Crystal & Space group & Functional & Maximum clamped-ion Pockels coefficient [pm/V] \\
\hline
SrAl2O4 & Ama2 & r2SCAN & 0.29 \\